{"compound": "triclinic ordered Zn₀.₅Hg₀.₅SnP₁.₅Sb₀.₅", "space_group": "P1, #1", "method": "LDA", "volume per atom [Å^3/atom]": 25}
{"compound": "SnGe3Te4", "space_group": "Pmn21", "system": "electrons", "method": "r2SCAN + spin-orbit coupling", "remark": "The undoped crystal's own electrons and holes change the coefficient by 10 μV/K or more up to 10¹⁸ per cm³ at 600 K and up to 10¹⁹ at 900 K, and the second set's often at heavier doping and lower temperature too. Those values, of which some even have their sign reversed, hang on the gap, and on giving electrons and holes the same relaxation time. r2SCAN usually makes a gap too narrow. HSE06 gives these bands a gap of 0.64 eV", "S at carrier concentration 1e+18 cm⁻³ and T = 600 K [μV K⁻¹]": -258, "S at carrier concentration 1e+19 cm⁻³ and T = 600 K [μV K⁻¹]": -451, "S at carrier concentration 1e+20 cm⁻³ and T = 600 K [μV K⁻¹]": -277, "S at carrier concentration 1e+21 cm⁻³ and T = 600 K [μV K⁻¹]": -132}
{"compound": "tetragonal zinc rhodium oxide Zn₂RhO₄", "space_group": "P4₁22, #91", "method": "r2SCAN", "modulus of rigidity [GPa]": 58.8, "Young's modulus of elasticity [GPa]": 159, "Poisson's coefficient ν": 0.35, "crystallographic density Dx [g/cm3]": 6.48, "bulk modulus of elasticity [GPa]": 177, "A^U": 0.19}
{"compound": "orthorhombic beryllium cadmium zinc selenide BeCdZnSe₃", "space_group": "Imm2, #44", "system": "-1.2% uniaxial strain along [010]", "method": "r2SCAN", "volume per atom [Å^3/atom]": 22}
{"compound": "rhombohedral nickel oxide Ni₅O₈", "space_group": "R3̄m, #166", "method": "r2SCAN+U", "theoretical lowest direct bandgap [eV]": 1.35}
{"compound": "monoclinic tungsten copper arsenide WCu₃As₄", "space_group": "P2/m, #10", "method": "r2SCAN+rVV10", "magnetization M [μB per atom]": 0.0}
{"compound": "monoclinic SnAsN", "space_group": "P2₁/c, #14", "method": "HSE06", "theoretical electronic band gap [eV]": 0.0}
{"compound": "YPtSb", "space_group": "F-43m", "method": "HSE06", "BTE-calculated a-axis lattice thermal conductivity κL at T = 300 K at the HSE06 level [W/m·K]": 5.11, "HSE06 phonon thermal conductivity in the b direction at 300 K from Boltzmann transport theory [W/m·K]": 5.11, "lattice part of the thermal conductivity parallel to c at 300 K (Boltzmann transport theory, HSE06 hybrid DFT) [W/m·K]": 5.11, "MFP below which phonons contribute 50% of κ_lat at 300 K (HSE06, BTE) [nm]": 37.9, "HSE06-BTE average κ_lat at 300 K with no isotope scattering [W/m·K]": 5.14, "fraction of the scattering of heat-carrying phonons arising from four-phonon (4ph) processes in an HSE06 Boltzmann transport calculation at 300 K [%]": 6.2}
{"compound": "rhombohedral Fe₃Co₂ intermetallic", "space_group": "R3̄m, #166", "method": "r2SCAN", "3d orbital population per Fe atom (occupied states)": 6.7, "band center ε_3d − EF of occupied Fe states [eV]": -2.99, "3d orbital population per Co atom (occupied states)": 7.7, "band center ε_3d − EF of occupied Co states [eV]": -2.94}
{"compound": "rhombohedral Rb₂Pt(OH)₆", "space_group": "R3̄, #148", "method": "r2SCAN shifted to the HSE06 gap", "direct optical absorption onset E_onset at 1 μm⁻¹ [eV]": 4.80, "theoretical absorption onset energy minus bandgap [eV]": 0.54, "direct optical absorption onset E_onset at 10 μm⁻¹ [eV]": 6.09, "589 nm absorption coefficient due to k-conserving transitions [per μm]": 0.00, "theoretical maximum power conversion efficiency of a 0.5 μm thick solar cell from direct absorption [%]": 0.0}
{"compound": "delafossite YCuO2", "space_group": "R-3m", "system": "Mo substituting for Cu, 1 in 13", "method": "HSE06", "remark": "doubtful: two programs disagree under PBEsol", "highest spin moment of any atom [μ_B]": 2.510}
{"compound": "tetragonal barium copper tin antimonide Ba₂Cu₄SnSb₃", "space_group": "P4̄m2, #115", "method": "r2SCAN", "5p orbital population per Sn atom (occupied states)": 3.1, "band center ε_5p − EF of occupied Sn states [eV]": -2.76, "5s orbital population per Sb atom (occupied states)": 1.7, "band center ε_5s − EF of occupied Sb states [eV]": -9.45, "5p orbital population per Sb atom (occupied states)": 4.2, "band center ε_5p − EF of occupied Sb states [eV]": -2.82}
{"compound": "rhombohedral ordered Ga₀.₅Al₀.₅BN₂", "space_group": "R3m, #160", "system": "at 3 GPa", "method": "HSE06", "theoretical smallest direct gap [eV]": 5.098}
{"compound": "TiV2Mn", "space_group": "Immm", "method": "LDA", "mean density of states in a window of roughly ±0.4 eV centred on EF [states/eV per atom]": 1.042}
{"compound": "cubic double perovskite Ba₂YBiO₆", "method": "r2SCAN", "directionally averaged high-frequency permittivity": 4.31}
{"compound": "VMnCoPd", "space_group": "Pmmm", "method": "LDA", "remark": "doubtful; without LO-TO splitting", "highest-frequency Γ mode without LO–TO splitting [cm-1]": 282}